{"compound": "MgPb", "space_group": "R-3m", "method": "PET-OMAD-S (machine-learned potential)", "unit cell volume (hexagonal axes, 6 atoms) [Å³]": 152.9}
{"compound": "AlF3", "space_group": "Pm-3m", "method": "PBE", "unit cell volume (Z = 1) [Å³]": 48.32}
{"compound": "FrVTe2", "space_group": "C2/c", "method": "r²SCAN", "unit cell volume [Å³]": 688.1, "number of atoms in the cell": 16, "volume per atom [Å³]": 43.01}
{"compound": "orthorhombic InAl2PAs2", "space_group": "Imm2, No. 44", "method": "PET-OMat-S (machine-learned potential)", "unit cell volume (12 atoms) [Å³]": 292.8}
{"compound": "monoclinic silver zinc gallium sulfide AgZnGaS3", "space_group": "Cm, No. 8", "method": "r²SCAN", "unit cell volume (12 atoms) [Å³]": 250.7}
{"compound": "tetragonal yttrium titanium silicide YTiSi", "space_group": "P4/nmm, No. 129", "method": "PET-OMat-S (machine-learned potential)", "unit cell volume (6 atoms) [Å³]": 123.4}
{"compound": "orthorhombic barium strontium zirconium oxide BaSrZr2O6", "space_group": "Amm2, No. 38", "method": "SevenNet-l3i5 (machine-learned potential)", "unit cell volume [Å³]": 302.5, "number of atoms in the cell": 20}
{"compound": "V6AlSb", "space_group": "Pm-3", "method": "PBE", "unit cell volume [Å³]": 116.0, "number of formula units Z": 1, "volume per atom [Å³]": 14.51}
{"compound": "tetragonal nickel oxide NiO", "space_group": "P42/mmc, No. 131", "method": "SevenNet-l3i5 (machine-learned potential)", "unit cell volume (4 atoms) [Å³]": 45.68, "volume per atom [Å³]": 11.42}
{"compound": "Rb2MgSnS4", "space_group": "I-42m", "method": "r²SCAN+rVV10", "unit cell volume (16 atoms) [Å³]": 422.4}
{"compound": "trigonal calcium manganese sulfide Ca2MnS3", "space_group": "P-3m1, No. 164", "method": "PBEsol", "remark": "not the ground state", "unit cell volume (Z = 1) [Å³]": 121.5}
{"compound": "rhombohedral Ca-Er-Fe-Ga compound Ca2ErFe2Ga7", "space_group": "R-3m, No. 166", "method": "PBE", "unit cell volume (hexagonal axes) [Å³]": 663.5, "number of atoms in the cell": 36}